Simulation summary

Formula; Symmetry; Case; Functional; Remark; Result
Bi₂MnPdO₆; R3; -; HSE06 hybrid DFT; -; "calculated minimum vertical gap between the valence and conduction bands 1.31 eV; calculated band gap including spin-orbit coupling 1.20 eV"
Ga₂BiAs; P4̄m2; -; r²SCAN+rVV10; -; atomic volume 26.8 Å³ per atom
NiRhPdGa; F4̄3m; -; r2SCAN meta-GGA; -; ρ_calc 10.6 g/cc
H3O2; C2/c; -; r²SCAN+rVV10; -; "mean atoms-in-molecules (AIM) charge on H 0.65 e; mean atoms-in-molecules (AIM) charge on O -0.97 e"
BaGaTaO₅; C2/c; -; MACE-MPA-0 (machine-learned potential); -; bulk modulus 117 GPa
TaSeS; P3m1; 3/3 superlattice; r²SCAN+D3(BJ); -; "ρ_calc 7.800 g/cc; average distance from each atom to its closest neighbor 2.522 Å; lattice parameter a 3.385 Å; c 18.80 Å; average bond length from Se to its 3 closest atoms 2.585 Å; average bond length from S to its 3 closest atoms 2.475 Å"
SnSi3; Imm2; +1.6% uniaxial strain along [001], other dimensions held; DFT (PBEsol); doubtful: the gap is so narrow that the bands may be crossed or inverted; calculated minimum direct energy gap 0.093 eV
AuSn₄SeS₂; P2/m; -; r2SCAN meta-GGA; -; DOS(EF) (with SOC) 0.27 per eV per atom
CsGeBr₂F; Cm; -; r²SCAN+rVV10; -; "Vzz(F) 10.5 ×10²¹ V/m²; electric field gradient asymmetry η at the fluorine nucleus 0.01"
TiAgAl₂; P4/mmm; -; r2SCAN meta-GGA; -; "intraband plasma frequency 4.54 eV; square root of the mean-square Fermi velocity 5.24 ×10⁵ m/s; ρλ 13.6 ×10⁻¹⁶ Ω m²; lowest free-carrier plasma energy 4.16 eV; ωp,max 5.22 eV; best-axis ρλ 9.96 ×10⁻¹⁶ Ω m²"
TaOCl2; C2/m; -; r²SCAN+rVV10 shifted to the HSE06 gap; -; "calculated optical absorption onset relative to Eg 0.30 eV; direct absorption onset at α = 10 μm⁻¹ 3.66 eV; α_direct at λ = 589 nm 0.89 per μm; ideal solar cell efficiency for a 0.5 μm thick absorber with direct absorption only 7.8 %"
NaAcTeSe; R3m; neutral selenium vacancy (VSe), under selenium-rich conditions; r²SCAN+rVV10; -; defect formation enthalpy ΔHf 5.06 eV